First-principles data

formula & space group & system & theory & remark & result \\
\hline
rhombohedral ScZr$_{4}$Te$_{8}$ & No. 166 & - & r2SCAN+rVV10 & - & plasma frequency 3.21 eV; rms Fermi velocity 5.07 ×10⁵ m/s; resistivity times mean free path 25.4 ×10⁻¹⁶ Ω m²; lowest plasma frequency 2.10 eV; highest plasma frequency 3.64 eV; resistivity times mean free path along best axis 19.7 ×10⁻¹⁶ Ω m² \\
trigonal Al$_{3}$P$_{2}$As & No. 156 & -0.75% uniaxial strain along [1-100] & r2SCAN & - & lowest optical phonon at the zone centre (negative if imaginary) 83.46 cm⁻¹; mean lattice thermal conductivity at 300 K 58.95 W/(m K); lattice thermal conductivity across the c axis at 300 K 67.80 W/(m K); lattice thermal conductivity along the c axis at 300 K 41.25 W/(m K); mean lattice thermal conductivity at 300 K with a single isotope of each element 58.95 W/(m K) \\
orthorhombic SrMg$_{2}$VF$_{8}$ & No. 65 & - & r2SCAN+U & - & net magnetic moment 0.2 μB per atom \\
MgSe2O7 & P-1 & - & r2SCAN & - & elastic constant (C24) -0.4 GPa; elastic constant (C25) 2.8 GPa; elastic constant (C26) -12.2 GPa; elastic constant (C34) -2.4 GPa; elastic constant (C35) -4.9 GPa; elastic constant (C36) -10.8 GPa \\
Bi2MgVO6 & P21/c & - & HSE06 & - & sizes of the largest moments within atomic spheres (V) 0.79 μB \\
hexagonal Fe$_{3}$PbSi$_{2}$ & No. 187 & - & PBEsol & - & density of states within about 0.2 eV of the Fermi level 0.776 states/eV per atom; spin polarisation near the Fermi level -52.23 %; shear modulus (Hill average) 48.70 GPa; Young's modulus (Hill average) 132.1 GPa; elastic constant C11 261.3 GPa; elastic constant C12 143.9 GPa \\
KAgF6 & R-3m & (11-20) surface, 3.8 Å film & HSE06 & - & surface electron affinity 7.4 eV \\
KTm2Cu3Se5 & Cmcm & - & HSE06 & 4f levels left out & calculated least direct gap 2.17 eV \\
orthorhombic Sr$_{3}$Ag$_{4}$Zn$_{4}$ & No. 71 & - & r2SCAN & - & plasma frequency 4.40 eV; rms Fermi velocity 5.82 ×10⁵ m/s; resistivity times mean free path 16.3 ×10⁻¹⁶ Ω m²; lowest plasma frequency 4.16 eV; highest plasma frequency 4.68 eV; resistivity times mean free path along best axis 14.0 ×10⁻¹⁶ Ω m² \\
Pd4SbAs & Cmc21 & - & r2SCAN & - & calculated band gap 0.0 eV \\
triclinic RbSb$_{2}$Se$_{4}$ & No. 2 & - & r2SCAN & - & lattice thermal conductivity in its best direction at 300 K by the Boltzmann equation in r2SCAN 0.68 W/(m K) \\
Ca5MnO6 & C2/m & - & r2SCAN+U & - & density 3.66 g/cm³; energy above competing phases 16 meV/atom \\